Simulation summary

With r2SCAN+rVV10, we obtain for Sr3LaP3 (space group P213, no. 198) a rms displacement along one axis at 0 K (Sr) of 0.044 Å, a rms displacement along one axis at 0 K (La) of 0.038 Å and a rms displacement along one axis at 0 K (P) of 0.055 Å. With r2SCAN+rVV10, we obtain for RhTeCl (space group C2/m, no. 12) a rms displacement along one axis at 0 K (Rh) of 0.036 Å, a rms displacement along one axis at 0 K (Te) of 0.035 Å and a rms displacement along one axis at 0 K (Cl) of 0.054 Å. Calculations on Nb5Ge3 (space group I4/mcm, no. 140) with r²SCAN yield a rms displacement along one axis at 0 K (Nb) of 0.033 Å and a rms displacement along one axis at 0 K (Ge) of 0.035 Å. Calculations on YPd2Ge2 (space group I4/mmm, no. 139) with r²SCAN yield a rms displacement along one axis at 0 K (Y) of 0.042 Å, a rms displacement along one axis at 0 K (Pd) of 0.041 Å and a rms displacement along one axis at 0 K (Ge) of 0.041 Å. Calculations on AgP2 (space group P21/c) with r²SCAN yield a rms displacement along one axis at 0 K (Ag) of 0.048 Å and a rms displacement along one axis at 0 K (P) of 0.049 Å. Calculations on Sr2ZnP2 (space group Cmc21, no. 36) with r2SCAN+rVV10 yield a rms displacement along one axis at 0 K (Sr) of 0.043 Å, a rms displacement along one axis at 0 K (Zn) of 0.051 Å and a rms displacement along one axis at 0 K (P) of 0.052 Å. With r²SCAN, we obtain for Sr2PtN2 (space group I4/mmm, no. 139) a rms displacement along one axis at 0 K (Sr) of 0.040 Å, a rms displacement along one axis at 0 K (Pt) of 0.032 Å and a rms displacement along one axis at 0 K (N) of 0.062 Å. Calculations on AgInF4 (space group P21/c, no. 14) with r²SCAN yield a rms displacement along one axis at 0 K (Ag) of 0.057 Å, a rms displacement along one axis at 0 K (In) of 0.039 Å and a rms displacement along one axis at 0 K (F) of 0.072 Å. With r²SCAN, we obtain for YAuSn (space group P63mc, no. 186) a rms displacement along one axis at 0 K (Y) of 0.040 Å, a rms displacement along one axis at 0 K (Au) of 0.036 Å and a rms displacement along one axis at 0 K (Sn) of 0.036 Å. With r2SCAN+rVV10, we obtain for Ba2NBr (space group R-3m, no. 166) a rms displacement along one axis at 0 K (Ba) of 0.041 Å, a rms displacement along one axis at 0 K (N) of 0.080 Å and a rms displacement along one axis at 0 K (Br) of 0.051 Å. Calculations on Cd2UO5 (space group C2/c, no. 15) with r²SCAN yield a rms displacement along one axis at 0 K (Cd) of 0.042 Å, a rms displacement along one axis at 0 K (U) of 0.028 Å and a rms displacement along one axis at 0 K (O) of 0.064 Å. Calculations on LaIrF7 (space group P21/c, no. 14) with r²SCAN yield a rms displacement along one axis at 0 K (La) of 0.034 Å, a rms displacement along one axis at 0 K (Ir) of 0.030 Å and a rms displacement along one axis at 0 K (F) of 0.069 Å. With r²SCAN, we obtain for MgMnIn4S8 (space group R3m, no. 160) a rms displacement along one axis at 0 K (Mg) of 0.058 Å, a rms displacement along one axis at 0 K (Mn) of 0.052 Å, a rms displacement along one axis at 0 K (In) of 0.041 Å and a rms displacement along one axis at 0 K (S) of 0.052 Å. Calculations on CaCrSi4O10 (space group P4/ncc, no. 130) with r2SCAN+U yield a rms displacement along one axis at 0 K (Ca) of 0.050 Å, a rms displacement along one axis at 0 K (Cr) of 0.043 Å, a rms displacement along one axis at 0 K (Si) of 0.042 Å and a rms displacement along one axis at 0 K (O) of 0.063 Å. Calculations on BaZnS2 (space group Pnma, no. 62) with r2SCAN+rVV10 yield a rms displacement along one axis at 0 K (Ba) of 0.041 Å, a rms displacement along one axis at 0 K (Zn) of 0.047 Å and a rms displacement along one axis at 0 K (S) of 0.057 Å. Calculations on MoPt2-type WPt2 with r²SCAN yield a rms displacement along one axis at 0 K (W) of 0.027 Å and a rms displacement along one axis at 0 K (Pt) of 0.027 Å. With r²SCAN, we obtain for BeSnP2 (space group I-42d) a rms displacement along one axis at 0 K (Be) of 0.067 Å, a rms displacement along one axis at 0 K (Sn) of 0.036 Å and a rms displacement along one axis at 0 K (P) of 0.047 Å. With r2SCAN+rVV10, we obtain for Ba10Bi4O3 (space group I4/mmm, no. 139) a rms displacement along one axis at 0 K (Ba) of 0.044 Å, a rms displacement along one axis at 0 K (Bi) of 0.038 Å and a rms displacement along one axis at 0 K (O) of 0.071 Å. Calculations on BiFe(BO3)2 (space group R-3, no. 148) with r2SCAN+U yield a rms displacement along one axis at 0 K (Bi) of 0.032 Å, a rms displacement along one axis at 0 K (Fe) of 0.039 Å, a rms displacement along one axis at 0 K (B) of 0.052 Å and a rms displacement along one axis at 0 K (O) of 0.058 Å. With r2SCAN+U, we obtain for KLi3Fe(C2O4)3 (space group C2/c, no. 15) a rms displacement along one axis at 0 K (K) of 0.082 Å, a rms displacement along one axis at 0 K (Li) of 0.089 Å, a rms displacement along one axis at 0 K (Fe) of 0.048 Å, a rms displacement along one axis at 0 K (C) of 0.061 Å and a rms displacement along one axis at 0 K (O) of 0.070 Å. With r²SCAN, we obtain for Na5PaS5 (space group C2/m, no. 12) a rms displacement along one axis at 0 K (Na) of 0.072 Å, a rms displacement along one axis at 0 K (Pa) of 0.031 Å and a rms displacement along one axis at 0 K (S) of 0.056 Å. Calculations on LaMg2NbN4 (space group Pmn21) with r²SCAN yield a rms displacement along one axis at 0 K (La) of 0.036 Å, a rms displacement along one axis at 0 K (Mg) of 0.051 Å, a rms displacement along one axis at 0 K (Nb) of 0.032 Å and a rms displacement along one axis at 0 K (N) of 0.056 Å. With r²SCAN, we obtain for HfNi2Si2 (space group I4/mmm, no. 139) a rms displacement along one axis at 0 K (Hf) of 0.031 Å, a rms displacement along one axis at 0 K (Ni) of 0.040 Å and a rms displacement along one axis at 0 K (Si) of 0.044 Å. Calculations on YbHg3 (space group P63/mmc, no. 194) with r²SCAN yield a rms displacement along one axis at 0 K (Yb) of 0.042 Å and a rms displacement along one axis at 0 K (Hg) of 0.042 Å. With r2SCAN+U, we obtain for ZnMnSnO4 (space group P4122, no. 91) a rms displacement along one axis at 0 K (Zn) of 0.043 Å, a rms displacement along one axis at 0 K (Mn) of 0.043 Å, a rms displacement along one axis at 0 K (Sn) of 0.031 Å and a rms displacement along one axis at 0 K (O) of 0.054 Å. With r2SCAN+U, we obtain for FrLuMo2O8 (space group P-3m1, no. 164) a rms displacement along one axis at 0 K (Fr) of 0.046 Å, a rms displacement along one axis at 0 K (Lu) of 0.035 Å, a rms displacement along one axis at 0 K (Mo) of 0.038 Å and a rms displacement along one axis at 0 K (O) of 0.075 Å. Calculations on Y5Pt2O12 (space group C2/m, no. 12) with r²SCAN yield a rms displacement along one axis at 0 K (Y) of 0.035 Å, a rms displacement along one axis at 0 K (Pt) of 0.025 Å and a rms displacement along one axis at 0 K (O) of 0.054 Å. Calculations on silver indium tungsten oxide (space group C2/c, no. 15) with r²SCAN yield a rms displacement along one axis at 0 K (Ag) of 0.042 Å, a rms displacement along one axis at 0 K (In) of 0.034 Å, a rms displacement along one axis at 0 K (W) of 0.028 Å and a rms displacement along one axis at 0 K (O) of 0.056 Å. With r2SCAN+U, we obtain for angelellite (Fe4O3(AsO4)2) (space group P-1) a rms displacement along one axis at 0 K (Fe) of 0.040 Å, a rms displacement along one axis at 0 K (As) of 0.034 Å and a rms displacement along one axis at 0 K (O) of 0.056 Å. Calculations on AuScS2 (space group R-3m, no. 166) with r²SCAN yield a rms displacement along one axis at 0 K (Au) of 0.044 Å, a rms displacement along one axis at 0 K (Sc) of 0.049 Å and a rms displacement along one axis at 0 K (S) of 0.051 Å. Calculations on MgZrPt2Sb2 (space group I-42d, no. 122) with r²SCAN yield a rms displacement along one axis at 0 K (Mg) of 0.057 Å, a rms displacement along one axis at 0 K (Zr) of 0.033 Å, a rms displacement along one axis at 0 K (Pt) of 0.030 Å and a rms displacement along one axis at 0 K (Sb) of 0.033 Å. Calculations on PdSiSe3 (space group C2/m) with r2SCAN+rVV10 yield a rms displacement along one axis at 0 K (Pd) of 0.040 Å, a rms displacement along one axis at 0 K (Si) of 0.050 Å and a rms displacement along one axis at 0 K (Se) of 0.044 Å.